DFT results

[r2SCAN+rVV10 with HSE06 band edges] I-42d CuInSe2(101) on P63/mmc WSe2(0001): hole barrier from CuInSe2 into WSe2 = -0.49 eV, electron barrier from WSe2 into CuInSe2 = -1.17 eV
[r2SCAN+rVV10 with HSE06 band edges] CaSb2O6(10-11)/InSe(0001) [P6_3/mmc] heterojunction: hole barrier from CaSb2O6 into InSe = -2.80 eV, electron barrier from InSe into CaSb2O6 = 0.89 eV
[r2SCAN+rVV10 with HSE06 band edges] InN(11-20)/YCuO2(11-20) heterojunction, fit 2: hole barrier from InN into YCuO2 = 0.418 eV, electron barrier from YCuO2 into InN = -2.83 eV
[r2SCAN+rVV10 with HSE06 band edges] P-3m1 ZrS2(0001) on P-3m1 HfS2(0001): hole barrier from ZrS2 into HfS2 = 0.0550 eV, electron barrier from HfS2 into ZrS2 = -0.120 eV
[r2SCAN+rVV10 with HSE06 band edges] Sr3Ti2O7(001)/zinc-blende BN(100) heterojunction: hole barrier from Sr3Ti2O7 into BN = -2.33 eV, electron barrier from BN into Sr3Ti2O7 = -4.67 eV
[r2SCAN+rVV10 with HSE06 band edges] Rb2PtCl6(111)/MnPS3(001) heterojunction: hole barrier from Rb2PtCl6 into MnPS3 = -0.73 eV, electron barrier from MnPS3 into Rb2PtCl6 = -0.70 eV
[r2SCAN+rVV10 with HSE06 band edges] Cmcm YBO3(100) on I-42d CuAlS2(110): hole barrier from YBO3 into CuAlS2 = -3.13 eV, electron barrier from CuAlS2 into YBO3 = 0.855 eV
[r2SCAN+rVV10 with HSE06 band edges] Na2PtO2(001)/LaCrO3(100) heterojunction: hole barrier from Na2PtO2 into LaCrO3 = 0.624 eV, electron barrier from LaCrO3 into Na2PtO2 = -0.595 eV
[HSE] I-42d ZnSnP2(110) on F-43m CuBr(110) (remark: not checked against measurements): hole barrier from ZnSnP2 into CuBr = 0.07 eV, electron barrier from CuBr into ZnSnP2 = -0.38 eV
[r2SCAN+rVV10 with HSE06 band edges] GaSe(0001) [P6_3/mmc]/AlP(110) heterojunction, fit 3: hole barrier from GaSe into AlP = 0.734 eV, electron barrier from AlP into GaSe = 0.263 eV
[r2SCAN+rVV10 with HSE06 band edges] Pna21 MgGeN2(010) on P63/mmc WSe2(0001): hole barrier from MgGeN2 into WSe2 = -1.26 eV, electron barrier from WSe2 into MgGeN2 = 1.49 eV
[r2SCAN+rVV10 with HSE06 band edges] ferroelectric orthorhombic HfO2(100)/Sr4As2O(001) heterojunction: hole barrier from HfO2 into Sr4As2O = -3.60 eV, electron barrier from Sr4As2O into HfO2 = 0.69 eV
[r2SCAN+rVV10 with HSE06 band edges] AgScSe2(10-10)/cubic C(111) heterojunction: hole barrier from AgScSe2 into C = 1.29 eV, electron barrier from C into AgScSe2 = -2.66 eV
[r2SCAN+rVV10 with dielectric-dependent hybrid r2SCAN band edges] AlP(110)/CuGaSe2(110) heterojunction: hole barrier from AlP into CuGaSe2 = -0.91 eV
[r2SCAN+rVV10 with HSE06 band edges] rhombohedral InSe(0001)/BeTe(110) heterojunction, fit 3: hole barrier from InSe into BeTe = -0.139 eV, electron barrier from BeTe into InSe = -1.40 eV
[r2SCAN+rVV10 with HSE06 band edges] SrNb2O6(010)/Si(110) heterojunction: hole barrier from SrNb2O6 into Si = -3.81 eV, electron barrier from Si into SrNb2O6 = -0.413 eV
[r2SCAN+rVV10] AlInAs2(100) [zincblende (110)]/InGaP2(112) [zincblende (110)] heterojunction, fit 4 (remark: not checked against measurements): hole barrier from AlInAs2 into InGaP2 = 0.26 eV, electron barrier from InGaP2 into AlInAs2 = 0.01 eV
[r2SCAN+rVV10 with HSE06 band edges] SrMoO4(001)/cubic ZnS(100) heterojunction: hole barrier from SrMoO4 into ZnS = -2.92 eV, electron barrier from ZnS into SrMoO4 = -1.15 eV
[r2SCAN+rVV10 with HSE06 band edges] monoclinic Al2O3(100)/InGaAs2(001) [zincblende (100)] heterojunction: hole barrier from Al2O3 into InGaAs2 = -3.82 eV, electron barrier from InGaAs2 into Al2O3 = 2.25 eV
[r2SCAN+rVV10 with dielectric-dependent hybrid r2SCAN band edges] ZnSnAs2(101)/CdGeAs2(101) heterojunction, fit 2 (remark: not checked against measurements): hole barrier from ZnSnAs2 into CdGeAs2 = 0.05 eV, electron barrier from CdGeAs2 into ZnSnAs2 = 0.22 eV
[HSE] CuAlTe2(103)/AgInSe2(103) heterojunction, fit 2 (remark: not checked against measurements): hole barrier from CuAlTe2 into AgInSe2 = 0.60 eV, electron barrier from AgInSe2 into CuAlTe2 = 1.82 eV
[r2SCAN+rVV10 with HSE06 band edges] ZnTe(110)/NaTmS2(10-14) heterojunction (remark: 4f levels left out): hole barrier from ZnTe into NaTmS2 = 1.02 eV, electron barrier from NaTmS2 into ZnTe = -0.108 eV
[r2SCAN+rVV10 with HSE06 band edges] MgF2(101)/GeS(100) heterojunction: hole barrier from MgF2 into GeS = -5.55 eV, electron barrier from GeS into MgF2 = 2.39 eV
[r2SCAN+rVV10 with HSE06 band edges] Imma MgB7(011) on P63/mmc MoSe2(0001), fit 2: hole barrier from MgB7 into MoSe2 = 0.0435 eV, electron barrier from MoSe2 into MgB7 = 0.795 eV